Simulation summary

compound  space group  case  method  remark  result  experiment
Li$_{3}$Zr$_{8}$N$_{12}$  No. 65  -  r2SCAN  -  volume 12.3 Å³ per atom  -
SrZr4(AsO4)6  R-3  (01-12) surface, ending in As over O  r2SCAN  -  surface energy 1.15 J/m²  -
D023 HfAl3  I4/mmm  -  r²SCAN+SOC  The undoped crystal's own electrons and holes change the coefficient by 10 μV/K or more up to 10²¹ per cm³ at 300 K, up to 10²¹ at 600 K and up to 10²¹ at 900 K, and the second set's often at heavier doping and lower temperature too. Those values, of which some even have their sign reversed, hang on the overlap, and on giving electrons and holes the same relaxation time  undoped Seebeck coefficient (c, 300 K) -5 μV/K; undoped Seebeck coefficient (c, 600 K) -9 μV/K; undoped Seebeck coefficient (c, 900 K) -12 μV/K  -
rutile ZnF2  P42/mnm  -  r²SCAN0  -  calculated least direct gap 7.46 eV  band gap = 7.0 eV
SrPt2Ge  Pnma  -  r2SCAN  -  calculated band gap 0.00 eV  -
Ba$_{3}$SrO$_{4}$  No. 221  holes  HSE06+SOC  -  Seebeck coefficient at 300 K (doping 1e+18 per cm³) 601 μV/K; Seebeck coefficient at 300 K (doping 1e+19 per cm³) 406 μV/K; Seebeck coefficient at 300 K (doping 1e+20 per cm³) 237 μV/K; Seebeck coefficient at 300 K (doping 1e+21 per cm³) 111 μV/K  -
Fe$_{3}$(PO$_{4}$)$_{2}$(OH)$_{2}$  No. 14  -  r²SCAN+U and HSE06  -  electronic permittivity 3.79; ionic permittivity 5.96; refractive index 1.95; birefringence 0.178; reflectance below the gap 0.103; electronic polarisability 20.6 Å³ per formula unit  refractive index = 1.81 (barbosalite, at 589 nm, mean index, natural mineral, minor Mn)
TiIr$_{2}$O$_{7}$  No. 10  -  r²SCAN+rVV10  -  largest atomic moment 0.75 μB; magnetisation 0.05 T; size of the spin polarisation at Fermi level 5 %; lead of parallel spins over the best other order -7 meV per magnetic atom  -
trirutile-type Li$_{2}$MoF$_{6}$  No. 136  -  r²SCAN+U  -  energy of formation -2.98 eV per atom  -
a-Ge$_{7}$As$_{31}$Se$_{62}$ (at.%)  -  -  r²SCAN+rVV10  a learned potential made the glass  density 4.287 g/cm³; Young's modulus 13.019 GPa; mean coordination 2.453; mean bond length 2.414 Å; formation energy -0.068 eV/atom  -
Fe$_{6}$CoIr  No. 65  -  r2SCAN  -  states at the Fermi level 0.30 per eV per atom  -
Lu$_{2}$W$_{3}$O$_{12}$  No. 167  -  r²SCAN, harmonic  -  lowest optical phonon at Γ (negative if imaginary) by r2SCAN 29 cm⁻¹; highest phonon at Γ without the LO shift by r2SCAN 1022 cm⁻¹; lowest phonon among the waves that double the cell (negative if imaginary) by r2SCAN 29 cm⁻¹; most imaginary phonon (negative, or 0 if there is none) by r2SCAN 0 cm⁻¹; top of the phonon spectrum by r2SCAN 1022 cm⁻¹; mean phonon frequency by r2SCAN 364 cm⁻¹  -
KCaCoH6  F-43m  -  LDA  -  Poisson's ratio (Hill average) 0.282; longitudinal speed of sound in a polycrystal 5.415 km/s; transverse speed of sound in a polycrystal 2.984 km/s; elastic Debye temperature 457.1 K  -
ordered Rb0.5Na0.5CaCl3  R3  -  r²SCAN+rVV10 shifted to the HSE06 gap  -  onset of direct absorption at 1 per μm 6.79 eV; calculated onset above band gap 0.09 eV; onset of direct absorption at 10 per μm 7.46 eV; direct absorption at 589 nm 0.00 per μm; efficiency of an ideal solar cell 0.5 μm thick by direct absorption 0.0 %  -
CuRhS$_{2}$  No. 166  holes  HSE06+SOC  -  Seebeck coefficient at 300 K (doping 1e+18 per cm³) 666 μV/K; Seebeck coefficient at 300 K (doping 1e+19 per cm³) 468 μV/K; Seebeck coefficient at 300 K (doping 1e+20 per cm³) 270 μV/K; Seebeck coefficient at 300 K (doping 1e+21 per cm³) 88 μV/K  -
half-Heusler HfPdSn  -  -  r2SCAN  -  electron density of states mass 1.5 m_e; effective density of conduction states at 300 K 4.4e+19 per cm³; distance to the next conduction band 1.15 eV; hole mass 0.63 m_e; hole density of states mass 2.3 m_e; effective density of valence states at 300 K 9e+19 per cm³  -
BaCaAl$_{4}$O$_{8}$  No. 44  -  r2SCAN  -  quadrupole coupling size (Ca) 2.76 MHz; highest NQR line (Ca) 0.585 MHz; field gradient Vzz (Al) -0.69 ×10²¹ V/m²; field gradient's asymmetry (Al) 0.54; quadrupole coupling size (Al) 2.45 MHz; highest NQR line (Al) 0.700 MHz  -
Sn$_{4}$As$_{6}$P  No. 9  -  HSE06  -  calculated band gap 0.00 eV  -
Ni2IrSi  Fmmm  -  r2SCAN  -  interband ε2 (3 eV) 17; interband ε2 (5 eV) 7.8  -
Rb3AuPo  P63/m  -  r²SCAN+rVV10  -  reflectance (450 nm) 16 %; reflectance (550 nm) 13 %; reflectance (633 nm) 12 %; reflectance (650 nm) 20 %  -
MnFe$_{2}$Te$_{3}$  No. 11  -  r²SCAN+rVV10  -  sizes of spin moments (with spin-orbit coupling, Mn) 3.95 μB  -
Ta$_{3}$SeI$_{4}$Br$_{3}$  No. 156  -  r²SCAN+rVV10  -  field gradient Vzz (Ta) -19.8 ×10²¹ V/m²; field gradient's asymmetry (Ta) 0.08; quadrupole coupling size (Ta) 1517 MHz; highest NQR line (Ta) 325 MHz; field gradient Vzz (Se) -1.25 ×10²¹ V/m²; field gradient's asymmetry (Se) 0.00  -
RbBiAuCl6  C2  -  r²SCAN+rVV10  -  electron mass (along b) 8.2 m_e; electron mass (at 16° from [101]) 12 m_e; electron mass (at 12° from [10−1]) 27 m_e  -
Sr$_{3}$Ag$_{3}$Au$_{2}$  No. 63  -  r2SCAN  -  reflectance (450 nm) 57 %; reflectance (550 nm) 57 %; reflectance (633 nm) 57 %; reflectance (650 nm) 56 %  -
LaNiRhGaSb  No. 129  -  r2SCAN  -  mean Bader basin volume (La) 21.8 Å³; mean Bader basin volume (Ni) 15.0 Å³; mean Bader basin volume (Rh) 22.1 Å³; mean Bader basin volume (Ga) 15.3 Å³; mean Bader basin volume (Sb) 24.2 Å³  -
Ni3As2  Ibam  -  r2SCAN  -  bulk modulus 146 GPa  -
Ge$_{7}$Si$_{25}$  No. 1  electrons  r²SCAN+SOC  The undoped crystal's own electrons and holes change the coefficient by 10 μV/K or more up to 10¹⁹ per cm³ at 900 K, and the second set's often at heavier doping and lower temperature too. Those values hang on the gap, and on giving electrons and holes the same relaxation time. r2SCAN usually makes a gap too narrow. HSE06 gives these bands a gap of 1.04 eV  highest power factor over relaxation time (300 K) 16 ×10¹⁰ W/(m K² s); highest power factor over relaxation time (600 K) 41 ×10¹⁰ W/(m K² s); highest power factor over relaxation time (900 K) 68 ×10¹⁰ W/(m K² s)  -
Rb$_{2}$IrNb$_{3}$O$_{12}$  No. 166  -  HSE06  -  calculated gap of one spin 1.90 eV  -
C$_{23}$H$_{32}$N$_{4}$  No. 1  -  r²SCAN+rVV10  -  mean electron mass 17.00 electron masses  -
yttrium aluminum garnet (Y$_{3}$Al$_{5}$O$_{12}$)  -  -  MS2  -  elastic constant C33 331 GPa; elastic constant C44 112 GPa; elastic constant C66 112 GPa  C44 = 115 GPa (garnet, single crystal, 298 K)
Cs$_{2}$Ba$_{2}$TeO$_{6}$  No. 12  -  r2SCAN  -  mean electron mass 0.53 electron masses  -
La$_{2}$NiHfO$_{6}$  No. 14  -  r2SCAN  -  density 7.79 g/cm³; energy above competing phases 12 meV/atom; cohesive energy 6.85 eV/atom  -